First-principles data

Formula; Symmetry; Theory; Calculated band gap [eV]
HO4RbSe; P2_12_12_1; r2SCAN; 4.71
Li6NiO4; Pmmn; HSE06; 3.99